Computed values

[r2SCAN+SOC] monoclinic Sb4O5Cl2 (space group P21/c, No. 14), free holes: absolute Seebeck coefficient S(T = 600 K) at doping level N = 1e+18 cm⁻³ = 529 μV/K, absolute Seebeck coefficient S(T = 600 K) at doping level N = 1e+19 cm⁻³ = 333 μV/K, absolute Seebeck coefficient S(T = 600 K) at doping level N = 1e+20 cm⁻³ = 158 μV/K, absolute Seebeck coefficient S(T = 600 K) at doping level N = 1e+21 cm⁻³ = 86 μV/K
[r2SCAN+SOC] BaNiN3 (space group C2/m), electrons (remark: The undoped crystal's own electrons and holes change the coefficient by 10 μV/K or more up to 10¹⁹ per cm³ at 600 K and up to 10²⁰ at 900 K, and the second set's often at heavier doping and lower temperature too. Those values hang on the gap, and on giving electrons and holes the same relaxation time. r2SCAN usually makes a gap too narrow. HSE06 gives these bands a gap of 1.66 eV; The electrons are so heavy that they may hop rather than move in bands, which the calculation assumes): absolute Seebeck coefficient S(T = 600 K) at doping level N = 1e+18 cm⁻³ = -143 μV/K, absolute Seebeck coefficient S(T = 600 K) at doping level N = 1e+19 cm⁻³ = -387 μV/K, absolute Seebeck coefficient S(T = 600 K) at doping level N = 1e+20 cm⁻³ = -362 μV/K, absolute Seebeck coefficient S(T = 600 K) at doping level N = 1e+21 cm⁻³ = -162 μV/K